Computed values

r2SCAN+D3(BJ)-ATM run on ordered Hg₀.₅Zn₀.₅Se (space group P4̄m2), neutral Se vacancy, 32-atom cell finished: calculated largest Eg near the Fermi energy = 1.185 eV, calculated HOMO-LUMO gap = 1.185 eV
r2SCAN+rVV10 run on film of Cd(0001) on Si-terminated A15-structured Mo₃Si(110) finished: reversible work per unit area to separate the interface into two free surfaces = 1.46 J m⁻², interfacial work of adhesion (bounded above by 2γ of the metal) = 0.92 J m⁻², contact angle = 0 deg, interface spacing = 2.29 Å
r2SCAN shifted to the HSE06 gap run on ZnRu₂O₆ (space group P4₂/mnm) finished: calculated offset of the absorption onset above the band gap = 0.01 eV, direct absorption edge (α = 10 μm⁻¹) = 1.61 eV, direct contribution to the absorption coefficient at 589 nm = 43 per μm, ideal solar cell efficiency for a 0.5 μm thick absorber with direct absorption only = 32.4 %
r2SCAN with HSE06 band edges run on Ba₂BN₂F (space group Pnma), antisite F on the N sublattice, site 4c at 0.31 0.25 0.74 finished: Ec − ε(0/2+) = 2.84 eV, ε(−/0) − Ev = 3.30 eV, ε(2−/−) − Ev = 3.64 eV
SOGGA run on ScAlTa2O8 (space group Cmmm) finished: calculated E_gap = 2.36 eV
r²SCAN run on LaPt2SnSb (space group P4/nmm) finished: calculated E_gap = 0.00 eV
r²SCAN run on La₆Ga₂Sn (space group Immm) finished: closest Ga–Ga contact distance = 2.58 Å, nearest-neighbour bond length d(La–Ga) = 3.10 Å, nearest-neighbour bond length d(La–Sn) = 3.35 Å
r²SCAN run on Ga₂Sn (space group Fd3̄m) finished: optical absorption per unit volume of a small spherical particle in water between 400 and 700 nm = 1.9 μm²/μm³, optical absorption per unit volume of a small spherical particle in water between 700 and 1350 nm = 0.56 μm²/μm³
r2SCAN + spin-orbit coupling run on perovskite CaZrS₃ finished: undoped electrical conductivity over relaxation time along the a axis at 900 K = 0.00072 ×10¹⁸ per Ω m s, intrinsic b-axis conductivity normalised by the relaxation time τ at 900 K = 0.00086 ×10¹⁸ per Ω m s, intrinsic electrical conductivity in the c direction divided by the relaxation time at 900 K = 0.00059 ×10¹⁸ per Ω m s
r²SCAN run on TiGa6 (space group P63/mmc) finished: density of states at the Fermi level = 0.38 per eV per atom
r²SCAN run on Ag₂As₂O₇ (space group C2/m) finished: hull distance = 51 meV/atom, cohesive energy = 3.71 eV per atom, density = 5.16 g/cm³
r²SCAN run on HfV₂Pd₉ (space group I4/mmm) finished: total magnetic moment per atom = 0.00 Bohr magnetons per atom
r2SCAN+U run on CrF₃ (space group Pm3̄m) finished: electron effective mass m* = 1.20 m0
r2SCAN+U run on Rb₂NaCrF₆ (space group Fm3̄m) finished: rate of change of the band gap with pressure = 21.3 meV/GPa, calculated change in band gap per unit volumetric strain = -1.04 eV, calculated dE_g^dir/d ln V = -1.04 eV, logarithmic volume derivative of the magnetic moment = 0.03, bulk modulus (K) = 48.8 GPa
r²SCAN run on metamunirite (NaVO₃) finished: hull distance = 10 meV/atom, cohesive energy = 5.35 eV per atom, density = 2.96 g/cm³; vs experiment: density = 2.92 g/cm³ (β, metamunirite, calculated from unit cell, X-ray)
r2SCAN+U shifted to the HSE06 gap run on BaPr2NiO5 (space group Immm) finished: n∞ = 2.06, high-frequency relative permittivity = 4.24, refractive index n (λ = 589 nm) = 2.11, birefringence in the long-wavelength limit = 0.045, birefringence at a wavelength of 589 nm = 0.049, Abbe number (νd) = 31
r²SCAN run on ScMg₃Cu₈ (space group P3m1) finished: ħω_p = 4.71 eV, root-mean-square Fermi velocity = 4.83 ×10⁵ m/s, ρ0 × λ = 12.3 ×10⁻¹⁶ Ω m², minimum plasma frequency = 3.66 eV, maximum plasma frequency = 5.16 eV, ρ × λ (best axis) = 10.3 ×10⁻¹⁶ Ω m²
r²SCAN run on Ba₂MnS₃F₂ (space group Pnma) finished: shear modulus μ = 12.1 GPa, modulus of elasticity in tension = 33.3 GPa, ν = 0.37, density = 4.24 g/cm³, bulk modulus (K) = 42.0 GPa, A^U = 3.2
r2SCAN+rVV10 run on TiO(SeO3) (space group P21/c) finished: atomic volume = 13.8 Å³ per atom
r²SCAN run on Mg₅ZrPd₆ (space group Immm) finished: mean net atomic charge of Mg from Bader analysis = 1.58 e, mean net atomic charge of Zr from Bader analysis = 1.66 e, mean net atomic charge of Pd from Bader analysis = -1.59 e
r²SCAN run on VPt5 (space group P4/mmm) finished: electronic DOS in a window of about ±0.2 eV centered on the Fermi energy = 1.113 states/eV per atom
HSE06 + spin-orbit coupling run on ZnS0.125Te0.875/Hg0.4375Cd0.4375Mg0.125S0.6875Se0.125Te0.1875 on InP(001) finished: barrier height for electrons going from ZnS₀.₁₂₅Te₀.₈₇₅ to Hg₀.₄₃₇₅Cd₀.₄₃₇₅Mg₀.₁₂₅S₀.₆₈₇₅Se₀.₁₂₅Te₀.₁₈₇₅ = -1.60 eV, barrier height for holes going from ZnS₀.₁₂₅Te₀.₈₇₅ to Hg₀.₄₃₇₅Cd₀.₄₃₇₅Mg₀.₁₂₅S₀.₆₈₇₅Se₀.₁₂₅Te₀.₁₈₇₅ = 0.464 eV, calculated band gap Eg of ZnS₀.₁₂₅Te₀.₈₇₅ = 1.95 eV, calculated band gap Eg of Hg₀.₄₃₇₅Cd₀.₄₃₇₅Mg₀.₁₂₅S₀.₆₈₇₅Se₀.₁₂₅Te₀.₁₈₇₅ = 0.812 eV
r²SCAN run on Zr₂Cu₂Sn (space group Cmmm) finished: shear modulus μ = 52.9 GPa, modulus of elasticity in tension = 139 GPa, ν = 0.31, density = 7.92 g/cm³, bulk modulus (K) = 120 GPa, A^U = 0.81
HSE run on TiRu2AgAl2 (space group Cmmm) finished: calculated E_gap = 0.00 eV
r²SCAN run on Ca₄InGeN₂ (space group Amm2) finished: 450 nm reflectance = 37 %, 550 nm reflectance = 45 %, 633 nm reflectance = 46 %, 650 nm reflectance = 48 %
r²SCAN run on Hf₃SiC₂ (space group P6₃/mmc) finished: shear modulus μ = 137 GPa, modulus of elasticity in tension = 332 GPa, ν = 0.21, density = 11.2 g/cm³, bulk modulus (K) = 190 GPa, A^U = 0.05
r²SCAN run on Hf₂NbFe (space group Cmcm) finished: density = 11.48 g/cm³, energy relative to the most stable decomposition products = 152 meV/atom, cohesive energy = 5.90 eV per atom, DOS at the Fermi level = 0.93 per eV per atom
r2SCAN+rVV10 run on NiTe₅ (space group Cmmm) finished: nearest-neighbour bond length d(Ni–Te) = 2.59 Å, closest Te–Te contact distance = 2.98 Å
r²SCAN run on Pt₂AuTe₃ (space group P3̄m1) finished: electronic DOS in a window of about ±0.4 eV centered on the Fermi energy = 0.367 states/eV per atom
AM05 run on Pt₃Rh₂CuAl₆ (space group Cmmm) finished: electronic DOS in a window of about ±0.4 eV centered on the Fermi energy = 0.313 states/eV per atom
r2SCAN+rVV10 run on KTlB₂Cl₈ (space group R3̄) finished: Cl 3p orbital occupancy per atom = 5.3, chlorine 3p band centre (filled states only, valence band top at zero) = -1.67 eV
GGA-PBEsol run on Fe₃Ni₄Al (space group C2/m), Al-site Ge, 1 in 4 finished: electronic DOS in a window of about ±0.4 eV centered on the Fermi energy = 0.845 states/eV per atom, spin polarization P close to the Fermi level = -42.24 %, total spin moment ms of the cell = 36.02 μ_B, maximum site-projected spin moment = 2.525 μ_B